{"compound": "rhombohedral magnesium indium selenide", "space_group": "R-3m", "method": "HSE06 + SOC", "intrinsic σ/τ at 900 K [×10¹⁸ per Ω m s]": 0.0050}
{"compound": "tetragonal PdSrGe3", "space_group": "I4mm", "method": "DFT (r2SCAN)", "C11 [GPa]": 109, "C12 [GPa]": 63.7, "C13 [GPa]": 63.9, "C33 [GPa]": 120, "C44 [GPa]": 38.2, "C66 [GPa]": 32.4}
{"compound": "tetragonal Al2Ir2CoMnZr2", "space_group": "P-4m2", "method": "DFT (r2SCAN)", "absorption cross section per unit volume of a small sphere in water from 400 to 700 nm [μm²/μm³]": 8.4, "absorption cross section per unit volume of a small sphere in water from 700 to 1350 nm [μm²/μm³]": 5.1}
{"compound": "ScVRu2", "space_group": "P4/mmm", "system": "(100) surface", "method": "DFT (r2SCAN)", "surface energy per unit area [J m-2]": 2.48}
{"compound": "orthorhombic lithium metagermanate", "space_group": "Cmc21", "method": "rev-vdW-DF2", "C33 [GPa]": 131, "C44 [GPa]": 51.1, "C66 [GPa]": 36.3}
{"compound": "RuAl5", "space_group": "I4/mcm", "method": "DFT (r2SCAN)", "L*": 76, "colour parameter a*": -2, "CIE 1976 b* coordinate": 2, "C* value in CIELAB color space": 3}
{"compound": "monoclinic VRb3O3S", "space_group": "P21/m", "method": "r²SCAN shifted to the HSE06 gap", "RI (long-wavelength limit)": 1.81, "optical permittivity ε_opt": 3.28, "refractive index at 589 nm": 1.86, "long-wavelength birefringence": 0.072, "optical birefringence at 589 nm": 0.101, "Abbe number": 22}
{"compound": "cubic perovskite cesium cadmium chloride", "method": "CHGNet 0.3.0 (machine-learned potential)", "lowest optical-branch frequency at the BZ center (negative for an imaginary mode) [cm⁻¹]": 49.60}